Simulation summary

r2SCAN meta-GGA gives tetragonal C2HfTi [P4/mmm] a volume of the unit cell of 45.63 Å³ and a number of formula units Z of 1. DFT-LDA gives Ga2CCl2 [P-3m1] a volume of the unit cell of 76.42 Å³ and a number of formula units Z of 1. r2SCAN meta-GGA predicts that La3Cu2In3 [Cmcm] has a volume of the unit cell (Z = 4) of 837.1 Å³. r2SCAN+rVV10 predicts that monoclinic CeCs2Sc2Se6 [C2/m] has a volume of the unit cell of 708.4 Å³ and a number of atoms in the cell of 22. mBEEF gives W6P5N [P-62m] a volume of the unit cell of 161.8 Å³ and a number of formula units Z of 1. PET-MAD-S 1.6 (machine-learned potential) predicts that rhombohedral MgSb2Zr [R-3m] has a volume of the unit cell (hexagonal axes, 12 atoms) of 312.9 Å³. SCAN gives tetragonal AgCuSc [I4mm] a volume of the unit cell (6 atoms) of 99.21 Å³ and a volume per atom of 16.54 Å³. r2SCAN meta-GGA gives monoclinic CoRuS4 [P21/c] a volume of the unit cell (Z = 2) of 174.8 Å³. PET-OMat-S (machine-learned potential) gives orthorhombic GePdZr [Pnma] a volume of the unit cell of 208.8 Å³, a number of formula units Z of 4 and a volume per atom of 17.40 Å³. r2SCAN meta-GGA predicts that Eu3Pd4Si4 [Immm] has a volume of the unit cell (Z = 2) of 438.2 Å³ and a volume per atom of 19.92 Å³. r2SCAN+D3(BJ) predicts that Ti4AgAl5 [P4/mmm] has a volume of the unit cell of 157.8 Å³, a number of formula units Z of 1 and a volume per atom of 15.78 Å³. r2SCAN meta-GGA gives hexagonal Ge2Ir3SiTa3 [P-62m] a volume of the unit cell (Z = 1) of 137.3 Å³ and a volume per atom of 15.26 Å³. HSE06 hybrid DFT gives monoclinic Al2Cs2P2S [C2/m] a volume of the unit cell of 392.9 Å³ and a number of atoms in the cell of 14. TPSS gives tetragonal AsO8Sc2V [I-4m2] a volume of the unit cell (Z = 2) of 286.2 Å³ and a volume per atom of 11.92 Å³. PET-OMat-S (machine-learned potential) gives rhombohedral Ga4In3N7 [R3m] a volume of the unit cell (hexagonal axes, Z = 3) of 469.6 Å³. r2SCAN+U+rVV10 predicts that Na2NiO2 [Cmc21] has a volume of the unit cell (Z = 4) of 229.2 Å³. r2SCAN meta-GGA gives tetragonal AlCo2Mn2 [I4/mmm] a volume of the unit cell (Z = 2) of 122.6 Å³. PET-OMat-S (machine-learned potential) predicts that BeSO4 [I-4] has a volume of the unit cell (Z = 2) of 147.8 Å³. GGA-PBEsol gives tetragonal BiZr [P4/nmm] a volume of the unit cell (4 atoms) of 98.04 Å³. r2SCAN meta-GGA gives Cu7Al [I4/mmm] a volume of the unit cell (16 atoms) of 188.2 Å³ and a volume per atom of 11.76 Å³. GGA-PBEsol predicts that trigonal CMoNNb [P3m1] has a volume of the unit cell (Z = 1) of 42.01 Å³ and a volume per atom of 10.50 Å³. r2SCAN meta-GGA predicts that hexagonal B2Be4Co3 [P-62m] has a volume of the unit cell (Z = 1) of 71.55 Å³ and a volume per atom of 7.950 Å³. GGA-PBEsol gives orthorhombic Ge2HfSi2Ti [F222] a volume of the unit cell of 374.9 Å³ and a number of formula units Z of 4. r2SCAN meta-GGA predicts that tetragonal Ba2InPt2Zn [P-4m2] has a volume of the unit cell (Z = 1) of 159.9 Å³. r2SCAN meta-GGA gives zinc-blende boron monophosphide [F-43m] a volume of the unit cell of 93.49 Å³ and a number of formula units Z of 4. GGA-PBEsol gives FeB-type NiY a volume of the unit cell (8 atoms) of 154.6 Å³. GGA-PBEsol predicts that trigonal trimagnesium diarsenide has a volume of the unit cell of 105.1 Å³, a number of formula units Z of 1 and a volume per atom of 21.01 Å³. N12 predicts that orthorhombic cobalt(II) tellurite [Pnma] (remark: not the ground state) has a volume of the unit cell (20 atoms) of 230.5 Å³. r2SCAN meta-GGA predicts that tetragonal Hf3Rh2Zr [P4/mmm] has a volume of the unit cell of 113.5 Å³ and a number of formula units Z of 1. sX-LDA gives spinel trisilicon tetranitride a volume of the unit cell (Z = 8) of 444.2 Å³ and a volume per atom of 7.932 Å³. MACE-MPA-0 (machine-learned potential) predicts that WMoGe2Si2 [Amm2] has a volume of the unit cell of 172.9 Å³ and a number of formula units Z of 2. r2SCAN meta-GGA gives monoclinic GaPtRh6 [C2/m] a volume of the unit cell (Z = 2) of 222.9 Å³.